Calculated properties

| formula | symmetry | case | method | remark | result |
|---|---|---|---|---|---|
| SiTe (silicon monotelluride) | Cmc2_1, orthorhombic | calculated at 600 K | r2SCAN+rVV10 | - | v_median of heat carriers along the axis of largest κ 1.9 km/s; median lifetime of phonons carrying heat along the best-conducting direction 4.7 ps |
| CaSrBa2Se3S | P1, triclinic | - | optB88-vdW | doubtful: it includes the strain energy of another functional's geometry | ΔE relative to the Pm configuration 2.955 meV/atom |
| WNbTa2S8 | Imm2, orthorhombic | - | rev-vdW-DF2 | - | heat of formation -1.1 eV atom⁻¹ |
| CrBaF4 | C2/m, monoclinic | - | r2SCAN+U | - | K/μ 2.14; longitudinal acoustic velocity 3.90 km/s; transverse sound velocity 2.09 km/s; mean sound speed 2.34 km/s; Debye temperature θD 268 K; κ_min 0.67 W/(m·K) |
| RuMn2 | P6_3/mmc, hexagonal | - | r²SCAN | - | ⟨V_Bader⟩(Mn) 10.8 Å^3; ⟨V_Bader⟩(Ru) 16.9 Å^3 |
| InSb2S4Cl | C2/m | Sb on In's site, in the growth that favours it most | r2SCAN+rVV10 with HSE06 band edges | further charges may be stable | defect formation energy at the valence band maximum (q = +2) -1.14 eV; defect formation energy at the valence band maximum (q = +1) -0.54 eV; defect formation energy at the valence band maximum (q = 0) 0.03 eV |
| Fe4SrO8 | P-1, triclinic | - | r2SCAN+U | - | hole effective mass along [100] 0.86 mₑ; hole effective mass mh* at 19° from the b* axis 16 mₑ; hole mass mh at 15 degrees from [1−1−1] 27 mₑ |
| ZnRuMn2N | P4/mmm, tetragonal | neutral V_Ru, 40 atoms per supercell | r²SCAN | - | electronic DOS in a window of about ±0.4 eV centered on the Fermi energy 0.489 states/eV per atom; total magnetic moment per cell 0.000 Bohr magnetons; maximum local spin moment 3.227 Bohr magnetons |
| Ni3TiSc2 | Immm, orthorhombic | - | r²SCAN | - | theoretical band gap 0.0 eV |
| HgCdSTe | R3m, rhombohedral | ε_biax = -2.4% in the (10-10) plane | HSE06 | - | strain energy 8.053 meV/atom; average in-plane stress (σxx + σyy)/2 (tensile > 0) -1.768 GPa |
| Mg5SiP2 | R-3m | - | r2SCAN+rVV10 | - | magnetization M 0.0 Bohr magnetons per atom |
| Cr4GeAsN2 | P-6m2, hexagonal | - | r²SCAN | metallic, and in good metals electrons carry most of the heat | K/μ 1.73; longitudinal acoustic velocity 6.48 km/s; transverse sound velocity 3.70 km/s; mean sound speed 4.11 km/s; Debye temperature θD 535 K; κ_min 1.5 W/(m·K) |